DFT results

## KPbMnCl5 in C2/c
r2SCAN+U+rVV10 results
calculated E_gap: 4.2 eV